compound; space group; functional; result
tetragonal Ga3AlP4; P-4m2, tetragonal; PBEsol; "volume of the conventional unit cell 161.6 Å³; number of formula units Z 1"
orthorhombic Sr4Pt3P; Pmm2, orthorhombic; PBEsol; "volume of the conventional unit cell 208.0 Å³; number of atoms in the cell 8; volume per atom 26.00 Å³"